Zn7Ga2 [P-31m] was studied in r²SCAN, where its average QTAIM atomic volume of Zn equals 14.7 Å3 and its average QTAIM atomic volume of Ga equals 16.5 Å3. Within r²SCAN, La4Ni2Ag [Cmcm] is found to have an average QTAIM atomic volume of La of 27.6 Å3, an average QTAIM atomic volume of Ni of 25.5 Å3 and an average QTAIM atomic volume of Ag of 36.0 Å3. Within r2SCAN+rVV10, Tl2PdI2Cl2 [Pmm2] is found to have an average QTAIM atomic volume of Tl of 31.0 Å3, an average QTAIM atomic volume of Pd of 22.9 Å3, an average QTAIM atomic volume of I of 42.1 Å3 and an average QTAIM atomic volume of Cl of 29.2 Å3. Within r2SCAN+U+rVV10, CsPbCrCl6 [P312] is found to have an average QTAIM atomic volume of Cs of 39.1 Å3, an average QTAIM atomic volume of Pb of 24.8 Å3, an average QTAIM atomic volume of Cr of 9.2 Å3 and an average QTAIM atomic volume of Cl of 32.7 Å3. Within r2SCAN+rVV10, RbBiGeS4 [P2_1/c] is found to have an average QTAIM atomic volume of Rb of 28.4 Å3, an average QTAIM atomic volume of Bi of 22.0 Å3, an average QTAIM atomic volume of Ge of 12.3 Å3 and an average QTAIM atomic volume of S of 31.4 Å3. CsCuHgCl4 [P2_1/m] was studied in r2SCAN+rVV10, where its average QTAIM atomic volume of Cs equals 36.8 Å3, its average QTAIM atomic volume of Cu equals 11.9 Å3, its average QTAIM atomic volume of Hg equals 21.8 Å3 and its average QTAIM atomic volume of Cl equals 28.7 Å3. Within r²SCAN, CaIr3Ge2 [P6/mmm] is found to have an average QTAIM atomic volume of Ca of 13.4 Å3, an average QTAIM atomic volume of Ir of 21.1 Å3 and an average QTAIM atomic volume of Ge of 13.2 Å3. IrSi4P4 [P1] was studied in r²SCAN, where its average QTAIM atomic volume of Ir equals 21.1 Å3, its average QTAIM atomic volume of Si equals 10.0 Å3 and its average QTAIM atomic volume of P equals 22.8 Å3. Within r²SCAN, HfTaN2 [Pbcm] is found to have an average QTAIM atomic volume of Hf of 11.1 Å3, an average QTAIM atomic volume of Ta of 12.1 Å3 and an average QTAIM atomic volume of N of 10.5 Å3. Within r2SCAN+U+rVV10, CsK2MnCl5 [I4/mcm] is found to have an average QTAIM atomic volume of Cs of 36.1 Å3, an average QTAIM atomic volume of K of 20.8 Å3, an average QTAIM atomic volume of Mn of 13.8 Å3 and an average QTAIM atomic volume of Cl of 33.9 Å3. AgCdFeF6 [P4_2nm] was studied in r2SCAN+U, where its average QTAIM atomic volume of Ag equals 19.5 Å3, its average QTAIM atomic volume of Cd equals 14.8 Å3, its average QTAIM atomic volume of Fe equals 7.3 Å3 and its average QTAIM atomic volume of F equals 14.8 Å3. Y2Rh5Zn2Ga [P4/mbm] was studied in r²SCAN, where its average QTAIM atomic volume of Y equals 14.1 Å3, its average QTAIM atomic volume of Rh equals 19.4 Å3, its average QTAIM atomic volume of Zn equals 11.7 Å3 and its average QTAIM atomic volume of Ga equals 13.6 Å3. Within r²SCAN, Nb3Se5 [P1] is found to have an average QTAIM atomic volume of Nb of 14.4 Å3 and an average QTAIM atomic volume of Se of 24.9 Å3. Y3PtIn3Ge2 [P-62m] was studied in r²SCAN, where its average QTAIM atomic volume of Y equals 16.8 Å3, its average QTAIM atomic volume of Pt equals 26.1 Å3, its average QTAIM atomic volume of In equals 22.3 Å3 and its average QTAIM atomic volume of Ge equals 28.4 Å3. Within r²SCAN, La5Rh2Pd2 [Cmce] is found to have an average QTAIM atomic volume of La of 23.4 Å3, an average QTAIM atomic volume of Rh of 27.1 Å3 and an average QTAIM atomic volume of Pd of 31.3 Å3. Within r²SCAN, Ca2Rh5AgB2 [P4/mbm] is found to have an average QTAIM atomic volume of Ca of 11.5 Å3, an average QTAIM atomic volume of Rh of 17.8 Å3, an average QTAIM atomic volume of Ag of 17.3 Å3 and an average QTAIM atomic volume of B of 7.4 Å3.